First-principles data

orthorhombic LiGe2N3 in Cmc21, no. 36 was studied in r2SCAN shifted to the HSE06 gap, where its refractive index n_a at 589 nm equals 2.18, its refractive index n_b at 589 nm equals 2.15 and its refractive index along the c axis at 589 nm equals 2.18.
Within r2SCAN+rVV10 with HSE06 band edges, a H interstitial (H(i)) in orthorhombic YLaTe3 in Cmcm, no. 63 is found to have a (+1/-1) thermodynamic transition level above the valence band edge of 0.27 eV and a (+1/-1) thermodynamic transition level below the conduction band edge of 0.29 eV.
tetragonal PdAg2F6 in P42/mnm, no. 136 was studied in r2SCAN meta-GGA, where its main Raman peak position equals 439 1/cm, its percent area of the most intense Raman band equals 47, its scattering efficiency of the strongest Raman line equals 120000 ×10⁻⁹ per cm per sr, its total Raman scattering efficiency equals 260000 ×10⁻⁹ per cm per sr and its average electronic dielectric constant equals 6.93.
Within r2SCAN meta-GGA, orthorhombic InIr2Y6 in Immm, no. 71 is found to have an Y 4d contribution to N(E_F) in states per eV per Y atom of 0.76, an Ir 5d contribution to N(E_F) in states per eV per Ir atom of 0.17, an In 5s contribution to N(E_F) in states per eV per In atom of 0.024 and an In 5p contribution to N(E_F) in states per eV per In atom of 0.29.